First-principles data

According to r²SCAN, SrTe2 (I4/mcm) has a volume of the unit cell of 423.5 Å³ and a number of formula units Z of 4.
According to GGA-PBE, rock salt hafnium mononitride (Fm-3m, #225) has a volume of the unit cell (8 atoms) of 94.08 Å³ and a volume per atom of 11.76 Å³.